PET-OMat-S+D3(BJ) (machine-learned potential) predicts that ordered Hg₀.₂₅Zn₀.₇₅S₀.₇₅Se₀.₂₅ (R3m) has a cell volume V (hexagonal axes, 24 atoms) of 521.3 Å³. r²SCAN gives Nb₂Mn₃Ga (C2) a volume of the conventional unit cell (Z = 2) of 179.0 Å³ and a volume per atom of 14.92 Å³. HSEsol predicts that RbCdP (P4/nmm) has a unit-cell volume (Z = 2) of 160.3 Å³. r²SCAN+rVV10 predicts that LuIn2 (Cmmm) has a unit cell volume (Z = 4) of 283.7 Å³ and a volume per atom of 23.64 Å³. PBEsol predicts that Cu₂NCl (P6̄m2) has a cell volume V (12 atoms) of 185.3 Å³ and a volume per atom of 15.44 Å³. PBEsol predicts that ZrTiAu₈ (P4/m) has a unit cell volume of 170.3 Å³ and a number of formula units Z of 1. r²SCAN predicts that MgRhBi (F-43m) has a unit-cell volume of 256.8 Å³, a number of atoms in the cell of 12 and a volume per atom of 21.40 Å³. LDA gives magnesium orthogermanate (Mg₂GeO₄) (C2/m) a cell volume V (14 atoms) of 137.2 Å³. r²SCAN+rVV10 predicts that Li₄MoO₅ (I4) has a volume of the unit cell of 174.2 Å³ and a number of atoms in the cell of 20. r²SCAN predicts that rosiaite-type lead metaantimonate has a unit cell volume of 132.5 Å³, a number of formula units Z of 1 and a volume per atom of 14.72 Å³. r²SCAN gives Ti₂FeIr₂PdZn₂ (P4̄m2) a cell volume (8 atoms) of 109.6 Å³. SevenNet-l3i5 (machine-learned potential) gives Sn₂GaNbO₆ (P4/mmm) a volume of the conventional unit cell of 129.4 Å³ and a number of formula units Z of 1. r²SCAN gives Cu3Au-type Ni₃Pt a cell volume (4 atoms) of 47.57 Å³. SevenNet-l3i5 (machine-learned potential) gives hexagonal Pd₂Ge (P6̄2m) a unit cell volume of 139.6 Å³ and a number of formula units Z of 3. r²SCAN predicts that LaRu2Ga2 (P4/mmm) has a unit cell volume (Z = 1) of 94.10 Å³. MACE-MPA-0 (machine-learned potential) gives TiCo₂Cu (P4/mmm) a cell volume V (4 atoms) of 47.87 Å³.